When Ta2Rh2GaAl (#38) is calculated with DFT-PBEsol (remark: doubtful: it relaxed to a cell whose proportions differ from the given one's by over 8%), the unit cell volume is 178.9 Å³ and the number of formula units Z is 2.
When NiAs-type IrSb is calculated with r2SCAN+SOC, the unit cell volume (Z = 2) is 78.40 Å³.
We ran HISS+SOC on HfZrRh6 (#123) and found that its unit cell volume is 118.5 Å³ and its number of formula units Z is 1.
When Li2AgAuGa4O8 (#10) is calculated with DFT-r2SCAN, the unit cell volume (16 atoms) is 165.9 Å³.
When HfCu4Au (#216) is calculated with vdW-DF-C09, the unit cell volume (Z = 4) is 320.5 Å³.
We ran r2SCAN+rVV10 on Ag2ScInSe4 (#82) and found that its unit cell volume (16 atoms) is 438.1 Å³.
When Ti2Ag2Cu2InAl (#115) is calculated with PET-OMat-S (machine-learned potential), the unit cell volume (8 atoms) is 128.6 Å³ and the volume per atom is 16.08 Å³.
When MnP-type PdGe (#62) is calculated with MACE-MPA-0 (machine-learned potential), the unit cell volume (Z = 4) is 131.8 Å³.
We ran PBE+U on BaY2FeO5 (P4/mbm) and found that its unit cell volume is 253.4 Å³, its number of formula units Z is 2 and its volume per atom is 14.08 Å³.
When Y3AlN4 (#166) is calculated with DFT-PBE, the unit cell volume (hexagonal axes) is 316.4 Å³ and the number of formula units Z is 3.
We ran rVV10 on NiO (#225) (remark: not the ground state) and found that its unit cell volume (Z = 4) is 76.51 Å³.
When La2Zn6PbSi3 (#187) is calculated with PET-OMat-S (machine-learned potential), the unit cell volume is 240.8 Å³, the number of formula units Z is 1 and the volume per atom is 20.07 Å³.
When MgBi2O4 (#12) is calculated with r2SCAN+D4, the unit cell volume (Z = 2) is 207.0 Å³.
When BePb3S4 (#215) is calculated with DFT-r2SCAN, the unit cell volume is 230.8 Å³ and the number of atoms in the cell is 8.
When LaBiFe2O6 (#155) is calculated with BEEF-vdW, the unit cell volume (hexagonal axes) is 363.7 Å³ and the number of formula units Z is 3.
When FePdSi (#189) is calculated with DFT-r2SCAN, the unit cell volume (Z = 3) is 117.4 Å³ and the volume per atom is 13.04 Å³.
When Sn3Ge5S12 (#4) is calculated with DFT-r2SCAN, the unit cell volume (40 atoms) is 1064 Å³.
When Ni8Ga2Si (#12) is calculated with DFT-r2SCAN, the unit cell volume (22 atoms) is 241.1 Å³.
We ran DFT-r2SCAN on HT-TiPtGe (#62) and found that its unit cell volume (12 atoms) is 186.7 Å³.
When K3VSe4 (#217) is calculated with rVV10, the unit cell volume (16 atoms) is 489.4 Å³ and the volume per atom is 30.59 Å³.
When niningerite (MgS) is calculated with CHGNet 0.3.0 (machine-learned potential), the unit cell volume is 142.8 Å³ and the number of formula units Z is 4.
When SnPd4In (#65) is calculated with OFR2, the unit cell volume (Z = 2) is 196.4 Å³.
When Mg5ZnO6 (#115) is calculated with DFT-r2SCAN, the unit cell volume (Z = 1) is 172.8 Å³.
We ran DFT-r2SCAN on SrMgIn3 (I-4m2) and found that its unit cell volume is 279.2 Å³ and its number of formula units Z is 2.
When Ru2Ni2SiGe3 (Pm) is calculated with DFT-PBE, the unit cell volume is 113.4 Å³ and the number of formula units Z is 1.
When B2PSb (#115) is calculated with DFT-HSE06, the unit cell volume (Z = 1) is 57.89 Å³.
When Sr2TiSnO6 (#123) is calculated with MACE-MPA-0 (machine-learned potential), the unit cell volume (10 atoms) is 130.1 Å³.
When BaSrTa2O6 (#123) is calculated with DFT-PBEsol, the unit cell volume is 133.1 Å³ and the number of formula units Z is 1.
We ran PBEsol+D3(BJ) on CsRb3Se2 (#115) and found that its unit cell volume (6 atoms) is 245.3 Å³.
When CsCl-type VRu is calculated with OFR2, the unit cell volume is 26.40 Å³ and the number of formula units Z is 1.
When SrHfO3 (R3m) is calculated with LAK (remark: doubtful), the unit cell volume (hexagonal axes, 15 atoms) is 211.0 Å³ and the volume per atom is 14.07 Å³.
We ran DFT-PBEsol on ScNbN2 (#194) and found that its unit cell volume is 84.54 Å³, its number of atoms in the cell is 8 and its volume per atom is 10.57 Å³.